DFT results

Within DFT (r2SCAN), orthorhombic Al1 Si1 Y1 Zn2 in #44 is found to have a conventional cell volume (10 atoms) of 175.4 Å³ and a volume per atom of 17.54 Å³.
Within DFT (r2SCAN), rhombohedral Nb7 O21 Sr6 in #148 is found to have a volume of the unit cell (hexagonal axes, 102 atoms) of 1360 Å³.
RbAg2SbS4 in P3221 was studied in DFT-PBEsol, where its unit cell volume equals 623.3 Å³ and its number of formula units Z equals 3.
tetragonal Ni5 Ta1 Te2 in #139 was studied in DFT (r2SCAN), where its unit cell volume (16 atoms) equals 270.6 Å³.
Within MACE-MPA-0 (machine-learned potential), rhombohedral Cd2 Mg2 Na1 P3 in #166 is found to have a unit cell volume (hexagonal axes, 24 atoms) of 536.2 Å³.
Within DFT (r2SCAN), KCaRhH6 in F-43m is found to have a cell volume V of 423.7 Å³ and a number of formula units Z of 4.
Within MACE-MPA-0 (machine-learned potential), tetragonal Al1 Ga2 In1 P4 in #82 is found to have a cell volume V of 356.3 Å³ and a number of atoms in the cell of 16.
orthorhombic B1 Rh3 in #63 was studied in DFT (r2SCAN), where its unit cell volume equals 191.8 Å³ and its number of formula units Z equals 4.
tetragonal Mg1 Te2 Zn1 in #115 was studied in DFT-PBEsol (remark: doubtful), where its unit cell volume (4 atoms) equals 122.2 Å³.
Within SevenNet-0 (machine-learned potential), trigonal Ag2 Al2 Ca1 Mg1 in #164 (remark: doubtful: it relaxed to a cell whose proportions differ from the given one's by over 8%) is found to have a cell volume V (6 atoms) of 123.4 Å³.
cubic SrTiO3 in Pm-3m was studied in PET-OMAD-S+D3(BJ) (machine-learned potential), where its unit-cell volume equals 57.65 Å³, its number of formula units Z equals 1 and its volume per atom equals 11.53 Å³.
cubic Au1 Mg1 Sb1 in #216 was studied in DFT (r2SCAN), where its volume of the unit cell (12 atoms) equals 271.8 Å³.
monoclinic As2 Ni1 S4 in #11 was studied in r²SCAN+rVV10, where its volume of the unit cell equals 284.1 Å³ and its number of atoms in the cell equals 14.
LiGdF4 in I41/a was studied in DFT-PBE, where its unit cell volume (24 atoms) equals 308.4 Å³.
tetragonal Bi1 O6 Pb2 Ta1 in #123 was studied in MACE-MPA-0 (machine-learned potential), where its volume of the conventional unit cell (Z = 1) equals 156.3 Å³ and its volume per atom equals 15.63 Å³.
monoclinic O7 P1 Tm1 W1 in #14 was studied in r²SCAN+rVV10, where its volume of the conventional unit cell equals 1006 Å³, its number of atoms in the cell equals 80 and its volume per atom equals 12.58 Å³.